P4132 Ta3Al2C(100) on Pm-3n Nb3Ge(100) by r2SCAN+rVV10 → work of separation per unit area 4.87 J m-2, closest atomic contact across the interface 2.17 Å, contact potential 0.419 eV
CdI2-type magnesium diiodide, n-type carriers by HSE06+SOC → S (900 K, doping 1e+18 cm⁻³) -708 μV K⁻¹, S (900 K, doping 1e+19 cm⁻³) -510 μV K⁻¹, S (900 K, doping 1e+20 cm⁻³) -313 μV K⁻¹, S (900 K, doping 1e+21 cm⁻³) -127 μV K⁻¹
TiFe2Pt (P4/mmm, no. 123) by r2SCAN+SOC → MCA constant -2.92 MJ/m³, E_MCA -0.49 meV per magnetic atom, net spin magnetization 0.83 T
Cu2NiAl (F-43m) by r²SCAN → shear modulus G 46 GPa, tensile modulus 126 GPa